First-principles data

Si: the Si(001) surface with 1 B, 2 Cl and 2 H added, structure 903d76 was studied in PBEsol, where its E − E_start equals -0.40 eV.